First-principles data

tetragonal Sb1 Sn1 Zr1 (P4/nmm), temperature: 1380, phases: both by DFT-r2SCAN -> ΔH_fus at 1380 K (AIMD) 82.2 kJ/mol, crystal-to-liquid volume change at 1380 K from ab initio molecular dynamics 10.3 %, liquid density at 1380 K from ab initio molecular dynamics 6.53 g cm⁻³, mean atomic diffusivity D in the liquid phase (AIMD, 1380 K) 0.8 10⁻⁵ cm²/s, electronic DOS at the Fermi energy in the molten state at 1380 K (DFT-MD) 0.66 per eV and atom, AIMD crystal volume at 1380 K 25.48 Å^3/atom